First-principles data

tetragonal Ag₂MgSe₄Sn in #121; r²SCAN; magnetic moment per formula unit 0.00 μB
monoclinic O₅PW in #15; r2SCAN+U; magnetic moment per formula unit 0.00 μB
hexagonal Al₅Ba in #191; r2SCAN+rVV10; magnetic moment per formula unit 0.00 μB
orthorhombic Sc₂Se₃ in #70; r2SCANh; magnetic moment per formula unit 0.00 μB
monoclinic Pt₃SiY₂ in #7; r²SCAN; magnetic moment per formula unit 0.00 μB
orthorhombic Ba₃Gd₂P₄S₁₆ in #60; HSEsol (remark: in its own antiferromagnetic order); magnetic moment per formula unit 0.00 μB
rhombohedral Au₄Cu₂Pd₃Sn in #166; r2SCAN+rVV10; magnetic moment per formula unit 0.00 μB
monoclinic CaO₃V in #15; r²SCAN; magnetic moment per formula unit 0.00 μB
FeZrTe2 in Pmna; r2SCAN+rVV10; magnetic moment per formula unit 0.00 μB
tetragonal AlAu₂MgTh in #129; r²SCAN; magnetic moment per formula unit 0.00 μB
perovskite F₃KNi; PBEsol; magnetic moment per formula unit 0.00 μB
tetragonal Co₂DySi₂ in #139; PBEsol (remark: other calculations of this phase find no net moment); magnetic moment per formula unit 4.93 μB